According to r²SCAN+rVV10 with HSE06 band edges, a wurtzite-stannite Cu2CdSiS4 (110)/rhombohedral RbYS2 (10-11) stack has a VBM of Cu2CdSiS4 relative to RbYS2 of 0.553 eV and a CBM of Cu2CdSiS4 relative to RbYS2 of -0.311 eV.